Computed values

- AsPtSc (F-43m, no. 216): PBEsol cell volume (12 atoms) 226.2 Å³, volume per atom 18.85 Å³
- Al20N21Ti36 (P3m1, no. 156): r2SCAN unit cell volume 989.4 Å³, number of formula units Z 1
- BaI4Li2 (P-42m, no. 111): PBEsol unit cell volume 309.9 Å³, number of formula units Z 1
- Mo (Fm-3m): optB88-vdW conventional cell volume (4 atoms) 64.15 Å³
- Fe4HfTa4Ti7 (C2/m, no. 12): PBEsol (remark: doubtful: it relaxed to a cell whose proportions differ from the given one's by over 8%) cell volume V 483.7 Å³, number of atoms in the cell 32
- Al4CuIr2Pt (C222, no. 21): PET-OMat-S (machine-learned potential) cell volume V (Z = 2) 225.2 Å³
- HfO4Zr (Pc, no. 7): PBE unit cell volume (12 atoms) 138.1 Å³
- Ag12GeO16S2Sn (I-4m2, no. 119): r2SCAN unit-cell volume 910.5 Å³, number of formula units Z 2
- LaN3W (Pmc21, no. 26): r2SCAN unit cell volume (Z = 2) 130.6 Å³
- BaIrIn2 (Cmcm): r2SCAN unit cell volume 420.7 Å³, number of formula units Z 4, volume per atom 26.29 Å³
- body-centered orthorhombic BeH2: OFR2 volume of the conventional unit cell 276.1 Å³, number of formula units Z 12, volume per atom 7.670 Å³
- In2P4Sr3 (Pnnm, no. 58): HSE06 cell volume V (Z = 2) 485.8 Å³, volume per atom 26.99 Å³
- Mg5Pd (P-62m, no. 189): BEEF-vdW unit cell volume (Z = 1) 120.1 Å³
- CuHfZr (I4mm, no. 107): r2SCAN volume of the conventional unit cell (6 atoms) 113.3 Å³, volume per atom 18.89 Å³
- Cl6K2NaY (R-3, no. 148): WC cell volume V (hexagonal axes, Z = 3) 856.1 Å³, volume per atom 28.54 Å³
- NZr (P63/mmc, no. 194): PBEsol conventional cell volume 47.50 Å³, number of atoms in the cell 4, volume per atom 11.88 Å³
- CdSb2Sn2 (I41/amd, no. 141): r²SCAN+rVV10 volume of the unit cell 693.0 Å³, number of atoms in the cell 20
- Ga3Ir2Pd (P4/mmm, no. 123): r2SCAN unit cell volume (Z = 1) 84.73 Å³, volume per atom 14.12 Å³
- O12Pb4TiZr3 (Cm, no. 8): HSE06 unit cell volume (40 atoms) 568.8 Å³
- CaTaB4 (Pbam): r2SCAN cell volume V 265.0 Å³, number of atoms in the cell 24, volume per atom 11.04 Å³
- Ni2O5Sb (I41/amd, no. 141): PBE+U unit cell volume (Z = 4) 425.0 Å³, volume per atom 13.28 Å³
- AlGa3P4 (P-43m, no. 215): HSE06 volume of the unit cell (8 atoms) 163.4 Å³
- BaCa2CdSnZn2 (R3m, no. 160): r2SCAN conventional cell volume (hexagonal axes) 611.9 Å³, number of atoms in the cell 21, volume per atom 29.14 Å³
- MnO6V2 (C2/m, no. 12): PBE unit cell volume (Z = 2) 245.2 Å³, volume per atom 13.62 Å³